Calculated properties

When Mg2Ir (Cmcm) is calculated with r2SCAN meta-GGA, the unscreened Drude ħω_p is 4.77 eV, the unscreened plasma energy (minimum over polarisation directions) is 3.85 eV, the energy of the lowest-lying plasmon is 14.02 eV, the −ε1/ε2 at 633 nm is 0.09, the solar absorptance αs (opaque) is 45 % and the daylight transmission at 10 nm thickness is 27 %.
When Hf2ZrSi2 (P4/mbm) is calculated with r2SCAN meta-GGA, the unscreened Drude ħω_p is 3.73 eV, the unscreened plasma energy (minimum over polarisation directions) is 3.52 eV, the energy of the lowest-lying plasmon is 18.23 eV, the solar absorptance αs (opaque) is 47 %, the daylight transmission at 10 nm thickness is 26 % and the hyperbolic bandwidth is 0.00 eV.